Calculated properties

Calculations on CuCrTiO4 (No. 4) with r2SCAN+U yield a volume of 10.4 Å3/atom.
Calculations on Li on Mg's site in Mg2GeO4 (Imma) (site 4e at 0 0.25 0.64) with r2SCAN with HSE06 band edges (remark: further charges may be stable) yield a PL FWHM (300 K, electron capture, initial charge 0) of 0.76 eV.
Calculations on interstitial Cl in UO2Cl2 (uranyl chloride) (No. 62) (in equilibrium with the phases into which the crystal would decompose) with r2SCAN with HSE06 band edges (remark: further charges may be stable) yield a defect formation energy at mid-gap of 2.00 eV.
Calculations on a TaCoNiAl(110) slab (No. 216) (8.3 Å film) with SevenNet-l3i5 (machine-learned potential) yield a surface energy per unit area of 1.67 J m-2.